First-principles data

Within r2SCAN, NbYN2 (No. 62) is found to have a cell volume of 201.4 Å³ and a number of atoms in the cell of 16.
NbCoCuAl (F-43m) was studied in r2SCAN, where its volume of the conventional unit cell equals 212.6 Å³ and its number of formula units Z equals 4.
NiPtCo2Si4 (No. 6) was studied in SevenNet-0 (machine-learned potential), where its volume of the unit cell equals 101.7 Å³ and its number of formula units Z equals 1.
Within optPBE-vdW, Au6Cs2Se3S (No. 8) is found to have a unit-cell volume (24 atoms) of 762.8 Å³.